Calculations on HfZrC₂ [R-3m] with PBEsol yield a volume of the conventional unit cell (hexagonal axes) of 149.9 Å³, a number of formula units Z of 3 and a volume per atom of 12.50 Å³.

Calculations on MgAl3Sc2Cd2 [Immm] with PBEsol yield a volume of the conventional unit cell (Z = 2) of 303.1 Å³ and a volume per atom of 18.94 Å³.

With PBEsol, we obtain for Co₂IrSi₃ [P4/mmm] a volume of the conventional unit cell of 67.82 Å³ and a number of atoms in the cell of 6.

With PET-OMat-S (machine-learned potential), we obtain for HgSb₂ [I4₁22] a volume of the conventional unit cell (12 atoms) of 407.1 Å³ and a volume per atom of 33.93 Å³.

With r2SCAN+U+rVV10, we obtain for Mg₂VI₆ [P-31m] a volume of the conventional unit cell of 303.4 Å³ and a number of formula units Z of 1.

With HSE12s+SOC, we obtain for Sc4NO3 [Pm-3m] a volume of the conventional unit cell (8 atoms) of 86.86 Å³.

Calculations on Mg₂NiCu [P4/mmm] with rMS-RPBEl yield a volume of the conventional unit cell of 59.47 Å³ and a number of atoms in the cell of 4.

Calculations on wurtzite CdSe [P63mc] with LDA yield a volume of the conventional unit cell (4 atoms) of 110.2 Å³.

With vdW-DF2, we obtain for monoclinic cupric fluoride a volume of the conventional unit cell (6 atoms) of 76.32 Å³.

With r²SCAN, we obtain for CaAg₂In [P6₃/mmc] a volume of the conventional unit cell (Z = 2) of 181.7 Å³ and a volume per atom of 22.71 Å³.

With PET-OMAD-S (machine-learned potential), we obtain for HfZrN₂ [P-6m2] a volume of the conventional unit cell of 46.13 Å³ and a number of formula units Z of 1.

Calculations on Sr₁₂Ag₄Te₁₅ [C2/m] with r²SCAN yield a volume of the conventional unit cell of 2209 Å³ and a number of formula units Z of 2.

Calculations on Cu₈Ni₄In₃Sn [I4mm] with r²SCAN yield a volume of the conventional unit cell of 428.8 Å³ and a number of atoms in the cell of 32.

With PBE, we obtain for Ba₂HgS₅ [Pnma] a volume of the conventional unit cell of 916.2 Å³, a number of formula units Z of 4 and a volume per atom of 28.63 Å³.

With SevenNet-l3i5 (machine-learned potential), we obtain for Ba₃HfSn₂O₉ [P4/mmm] a volume of the conventional unit cell (Z = 1) of 221.0 Å³.

With PET-OMat-S (machine-learned potential), we obtain for Nb₂V₂Au₃ [P3m1] (remark: not the ground state) a volume of the conventional unit cell of 121.0 Å³ and a number of formula units Z of 1.